Computed values

| Formula | Symmetry | System | Method | Result |
|---|---|---|---|---|
| MgZn3Se3Te | R3m | - | mBEEF | average electron effective mass 0.16 mₑ |
| La3BeAlS7 | P6_3 | Ni(Al) defect, growth conditions most conducive to defect formation | r2SCAN with HSE06 band edges | midgap formation energy -0.64 eV |